First-principles data

Formula & Symmetry & Case & Method & Remark & Result \\
\hline
β-silver vanadium trioxide & Cm & H_i, in equilibrium with the phases into which the crystal would decompose & r2SCAN with HSE06 band edges & - & formation energy with Fermi level at valence band top (charge +1) -0.95 eV; formation energy with Fermi level at valence band top (charge 0) 0.69 eV; formation energy with Fermi level at valence band top (charge -1) 4.43 eV \\
YAuS2 & R-3m & Cr_Y, in the growth that favours it most & r2SCAN+rVV10 with HSE06 band edges & - & formation energy with Fermi level at valence band top (charge 0) 0.50 eV; formation energy with Fermi level at valence band top (charge -1) 2.78 eV; formation energy with Fermi level at valence band top (charge -2) 6.07 eV \\
AgIn2SbTe2 & Cmc21 & In vacancy, in the growth that favours it most & r2SCAN+rVV10 with HSE06 band edges & further charges may be stable & formation energy with Fermi level at valence band top (charge +1) 1.62 eV; formation energy with Fermi level at valence band top (charge 0) 1.03 eV; formation energy with Fermi level at valence band top (charge -1) 1.10 eV; formation energy with Fermi level at valence band top (charge -2) 1.36 eV; formation energy with Fermi level at valence band top (charge -3) 2.12 eV \\
SrCuScSe3 & P21/m & H_i, in the growth that favours it most & r2SCAN with HSE06 band edges & - & formation energy with Fermi level at valence band top (charge +1) 1.28 eV; formation energy with Fermi level at valence band top (charge 0) 2.39 eV; formation energy with Fermi level at valence band top (charge -1) 3.15 eV \\
Cu2In2TeS3 & C2 & F on Te's site, in the growth that favours it most & r2SCAN with HSE06 band edges & further charges may be stable & formation energy with Fermi level at valence band top (charge +1) 0.28 eV; formation energy with Fermi level at valence band top (charge -1) 2.25 eV \\
ZnBe2S3 & Fdd2 & Be_i, in the growth that favours it most & r2SCAN with HSE06 band edges & - & formation energy with Fermi level at valence band top (charge +2) -1.40 eV; formation energy with Fermi level at valence band top (charge +1) 1.83 eV; formation energy with Fermi level at valence band top (charge 0) 5.27 eV; formation energy with Fermi level at valence band top (charge -1) 8.84 eV; formation energy with Fermi level at valence band top (charge -2) 12.43 eV \\
orthorhombic LaYO3 & Pnma & Y on La's site, in the growth that favours it most & r2SCAN with HSE06 band edges & further charges may be stable & formation energy with Fermi level at valence band top (charge 0) 0.52 eV \\
germanium(II) sulfide (GeS) & P21/m & V_Ge, in the growth that favours it most & r2SCAN+rVV10 with HSE06 band edges & The perfect crystal gains by a distortion that a defect or a carrier set off in another calculation, so it is probably unstable at 0 K, and these numbers are for the undistorted form & formation energy with Fermi level at valence band top (charge 0) 0.66 eV; formation energy with Fermi level at valence band top (charge -1) 0.67 eV; formation energy with Fermi level at valence band top (charge -2) 0.69 eV \\